Calculated properties

Crystal & Space group & Functional & Result \\
\hline
GaCu₂Sc₂ & P4/mbm, No. 127 & DFT (r2SCAN) & resistivity times mean free path along worst axis 16.1 ×10⁻¹⁶ Ω m² \\
Ga₁₂Zn₆Ag & R3̄, No. 148 & DFT (r2SCAN) & reflectance (450 nm) 81 %; reflectance (550 nm) 81 %; reflectance (633 nm) 82 %; reflectance (650 nm) 82 % \\